Calculations on Ba8Au5 (space group C2/m, #12) with DFT (r2SCAN) yield a mean Bader charge (Ba) of 0.97 e and a mean Bader charge (Au) of -1.55 e.

With DFT (r2SCAN), we obtain for Na3O(OH) (space group Ima2, #46) a mean Bader charge (Na) of 0.84 e, a mean Bader charge (O) of -1.50 e and a mean Bader charge (H) of 0.48 e.

Calculations on Ca2VO3 (space group Immm, #71) with r²SCAN+U yield a mean Bader charge (Ca) of 1.50 e, a mean Bader charge (V) of 1.47 e and a mean Bader charge (O) of -1.49 e.

With DFT (r2SCAN), we obtain for B27-titanium monoboride a mean Bader charge (Ti) of 1.35 e and a mean Bader charge (B) of -1.35 e.

Calculations on MgTiZn3 (space group P-1, #2) with DFT (r2SCAN) yield a mean Bader charge (Mg) of 1.54 e, a mean Bader charge (Ti) of 1.02 e and a mean Bader charge (Zn) of -0.85 e.

With DFT (r2SCAN), we obtain for Zr6Ni7Al16 (space group Fm-3m, #225) a mean Bader charge (Zr) of 1.13 e, a mean Bader charge (Ni) of -3.05 e and a mean Bader charge (Al) of 0.91 e.

With DFT (r2SCAN), we obtain for CuGaTeS (space group Cc, #9) a mean Bader charge (Cu) of 0.39 e, a mean Bader charge (Ga) of 0.98 e, a mean Bader charge (Te) of -0.47 e and a mean Bader charge (S) of -0.90 e.

With DFT (r2SCAN), we obtain for LaMg2Ag (space group Cmcm, #63) a mean Bader charge (La) of 1.12 e, a mean Bader charge (Mg) of 0.84 e and a mean Bader charge (Ag) of -2.80 e.

Calculations on RbZnIn2Br5 (space group I4/mcm, #140) with r²SCAN+rVV10 yield a mean Bader charge (Rb) of 0.85 e, a mean Bader charge (Zn) of 1.01 e, a mean Bader charge (In) of 0.74 e and a mean Bader charge (Br) of -0.67 e.

With r²SCAN+rVV10, we obtain for ZnSc2Te4 (space group Fd-3m) a mean Bader charge (Zn) of 0.65 e, a mean Bader charge (Sc) of 1.70 e and a mean Bader charge (Te) of -1.01 e.

Calculations on NdRhIn5 (space group P4/mmm, #123) with DFT (r2SCAN) yield a mean Bader charge (Nd) of 1.25 e, a mean Bader charge (Rh) of -0.99 e and a mean Bader charge (In) of -0.05 e.

With DFT (r2SCAN), we obtain for CaRu4Ge6 (space group I-42m, #121) a mean Bader charge (Ca) of 1.41 e, a mean Bader charge (Ru) of -0.55 e and a mean Bader charge (Ge) of 0.13 e.

With DFT (r2SCAN), we obtain for Cr3Ni13 (space group Amm2) a mean Bader charge (Cr) of 0.76 e and a mean Bader charge (Ni) of -0.18 e.

With DFT (r2SCAN), we obtain for L12 LaTl3 a mean Bader charge (La) of 1.36 e and a mean Bader charge (Tl) of -0.45 e.

With DFT (r2SCAN), we obtain for CaAuIn5 (space group P4/mmm, #123) a mean Bader charge (Ca) of 1.30 e, a mean Bader charge (Au) of -1.11 e and a mean Bader charge (In) of -0.04 e.

Calculations on Fe3(P2O7)2 (space group P1, #1) with r²SCAN+U yield a mean Bader charge (Fe) of 1.87 e, a mean Bader charge (P) of 3.89 e and a mean Bader charge (O) of -1.51 e.

With DFT (r2SCAN), we obtain for dirhodium trisulfide (space group R-3, #148) a mean Bader charge (Rh) of 0.62 e and a mean Bader charge (S) of -0.41 e.

Calculations on MgHf2ZrN (space group P4/mmm, #123) with DFT (r2SCAN) yield a mean Bader charge (Mg) of 1.47 e, a mean Bader charge (Hf) of 0.15 e, a mean Bader charge (Zr) of 0.53 e and a mean Bader charge (N) of -2.29 e.

Calculations on Pd4Pt7Sb (space group C2/m, #12) with DFT (r2SCAN) yield a mean Bader charge (Pd) of 0.07 e, a mean Bader charge (Pt) of -0.18 e and a mean Bader charge (Sb) of 0.99 e.

With DFT (r2SCAN), we obtain for Ca2ZrPt4Ge3 (space group P-4m2, #115) a mean Bader charge (Ca) of 1.44 e, a mean Bader charge (Zr) of 1.63 e, a mean Bader charge (Pt) of -1.18 e and a mean Bader charge (Ge) of 0.07 e.

With DFT (r2SCAN), we obtain for barium hexafluoroiridate(IV) (space group R-3, #148) a mean Bader charge (Ba) of 1.79 e, a mean Bader charge (Ir) of 2.15 e and a mean Bader charge (F) of -0.66 e.

With DFT (r2SCAN), we obtain for Ca4PdSn8 (space group Pmm2, #25) a mean Bader charge (Ca) of 1.36 e, a mean Bader charge (Pd) of -1.01 e and a mean Bader charge (Sn) of -0.55 e.

Calculations on LaNiZn2Ga (space group Imm2) with DFT (r2SCAN) yield a mean Bader charge (La) of 1.52 e, a mean Bader charge (Ni) of -0.69 e, a mean Bader charge (Zn) of -0.29 e and a mean Bader charge (Ga) of -0.25 e.

Calculations on Nb14WRh (space group Cmmm, #65) with DFT (r2SCAN) yield a mean Bader charge (Nb) of 0.17 e, a mean Bader charge (W) of -0.88 e and a mean Bader charge (Rh) of -1.43 e.